Computed values

With r²SCAN, we obtain for Lu2CdO4 in Fd-3m, #227 a net moment of 0.00 μB/atom.